Computed values

PbCdF4 (P4/mmm) by r2SCAN -> average volume of lead atoms by Bader partitioning 20.2 Å3, average volume of cadmium atoms by Bader partitioning 14.3 Å3, average volume of fluorine atoms by Bader partitioning 13.8 Å3
lead manganese tin oxide (PbMn₂SnO₈) (Cmmm) by r2SCAN+U -> average volume of lead atoms by Bader partitioning 12.8 Å3, average volume of manganese atoms by Bader partitioning 7.1 Å3, average volume of tin atoms by Bader partitioning 9.6 Å3, average volume of oxygen atoms by Bader partitioning 12.1 Å3
C₁₈H₁₀Cl₂N₂O₄ (P2₁/c) by r2SCAN+rVV10 -> average volume of carbon atoms by Bader partitioning 9.0 Å3, average volume of hydrogen atoms by Bader partitioning 5.0 Å3, average volume of oxygen atoms by Bader partitioning 16.9 Å3, average volume of nitrogen atoms by Bader partitioning 14.1 Å3, average volume of chlorine atoms by Bader partitioning 27.0 Å3
Cs₂(PF₆)I (R3̄m) by r2SCAN -> average volume of cesium atoms by Bader partitioning 39.3 Å3, average volume of phosphorus atoms by Bader partitioning 2.1 Å3, average volume of iodine atoms by Bader partitioning 64.4 Å3, average volume of fluorine atoms by Bader partitioning 15.4 Å3